DFT results

1. RbK2PuF6 (P2_1/c): r²SCAN E_hull 43 meV atom⁻¹, cohesive energy per atom 4.50 eV per atom, density 4.23 g/cm³, DFT+SOC formation energy -3.390 eV per atom
2. K2Be2AmF8 (R-3m): r²SCAN E_hull 0.0 meV atom⁻¹, cohesive energy per atom 4.92 eV per atom, density 4.72 g/cm³, DFT+SOC formation energy -3.462 eV per atom
3. Mn4OF6 (P4_2/nmc): r2SCAN+U E_hull 4 meV atom⁻¹, density 4.39 g/cm³
4. Cs3Er3US8 (R-3m): r2SCAN+rVV10 (remark: 4f levels left out) E_hull 0.0 meV atom⁻¹, density 5.18 g/cm³, total magnetic moment μ_tot excluding 4f electrons 0.00 μB per formula unit
5. RaSbO2Cl (Cmcm): r²SCAN E_hull 0.0 meV atom⁻¹, cohesive energy per atom 4.47 eV per atom, density 6.14 g/cm³, DFT+SOC formation energy -2.261 eV per atom
6. V2Sn (I4/mmm): r²SCAN E_hull 0.0 meV atom⁻¹, cohesive energy per atom 4.37 eV per atom, density 7.43 g/cm³, DFT+SOC formation energy -0.169 eV per atom
7. Na3LiBr4 (Cmmm): r2SCAN+rVV10 E_hull 11 meV atom⁻¹, cohesive energy per atom 3.14 eV per atom, density 3.38 g/cm³
8. Cs3HTe (Pm-3m): r2SCAN+rVV10 E_hull 12 meV atom⁻¹, cohesive energy per atom 2.33 eV per atom, density 4.45 g/cm³, DFT+SOC formation energy -0.895 eV per atom
9. CsDyBeSe3 (P2_1/m): r2SCAN+rVV10 (remark: 4f levels left out) E_hull 38 meV atom⁻¹, density 5.10 g/cm³
10. Sr2CaPuO6 (P2_1/c): r2SCAN+U E_hull 0.0 meV atom⁻¹, density 6.14 g/cm³
11. Ra(AsF6)2 (P1): r2SCAN+rVV10 E_hull 0.0 meV atom⁻¹, cohesive energy per atom 3.99 eV per atom, density 4.56 g/cm³, DFT+SOC formation energy -2.760 eV per atom
12. AgCdAsTe3 (Cc): r2SCAN+rVV10 E_hull 31 meV atom⁻¹, cohesive energy per atom 2.68 eV per atom, density 6.38 g/cm³, DFT+SOC formation energy -0.159 eV per atom
13. palladium(II) disulfate (P2_1/c): r²SCAN E_hull 0.0 meV atom⁻¹, cohesive energy per atom 4.09 eV per atom, density 3.55 g/cm³
14. C14H10F4N2O4 (P-1): r2SCAN+rVV10 E_hull 303 meV atom⁻¹, cohesive energy per atom 5.08 eV per atom, density 1.80 g/cm³
15. CaInNpCl6 (P-31c): r2SCAN+U E_hull 52 meV atom⁻¹, density 3.35 g/cm³
16. Rb2TiTeO6 (R3): r²SCAN E_hull 9 meV atom⁻¹, cohesive energy per atom 4.62 eV per atom, density 4.61 g/cm³, DFT+SOC formation energy -2.069 eV per atom